half-Heusler SnPdTi, temperature: 300 by GGA-PBEsol -> κL along the c axis at 300 K from the phonon BTE with PBEsol 15.87 W/m·K